- ScTi₂Mn [I4/mmm]: r2SCAN meta-GGA volume of the conventional unit cell 297.3 Å³, number of atoms in the cell 16, volume per atom 18.58 Å³
- MgCd [P3m1]: CHGNet 0.3.0 (machine-learned potential) volume of the conventional unit cell 134.2 Å³, number of formula units Z 3, volume per atom 22.36 Å³
- Rb₂TlPO₄ [I4̄2m]: HSE06 hybrid DFT volume of the conventional unit cell (Z = 2) 319.9 Å³, volume per atom 19.99 Å³
- ScTaFe₂ [Fm3̄m]: DFT (PBEsol) volume of the conventional unit cell 222.0 Å³, number of formula units Z 4
- NbIr [P4/mmm]: r2SCAN meta-GGA volume of the conventional unit cell (2 atoms) 31.68 Å³
- 2H-CuFeO2 [P63/mmc]: r2SCAN meta-GGA volume of the conventional unit cell (8 atoms) 90.56 Å³
- PtNi3Ge2Si2 [Pm]: DFT (PBE) volume of the conventional unit cell 110.7 Å³, number of atoms in the cell 8, volume per atom 13.83 Å³
- Ba₇LaZn₄W₄O₂₄ [P4̄3m]: r2SCAN meta-GGA volume of the conventional unit cell (Z = 1) 531.6 Å³
- ferroelectric SBT: r2SCAN meta-GGA volume of the conventional unit cell 775.6 Å³, number of atoms in the cell 56
- In₂TeS [Fmmm]: r2SCAN meta-GGA volume of the conventional unit cell 965.6 Å³, number of formula units Z 8, volume per atom 30.17 Å³
- Li₂PtIn [F4̄3m]: DFT-LDA volume of the conventional unit cell 242.9 Å³, number of formula units Z 4, volume per atom 15.18 Å³
- CaP2O4 [I4/mmm]: SCAN volume of the conventional unit cell (Z = 2) 162.4 Å³, volume per atom 11.60 Å³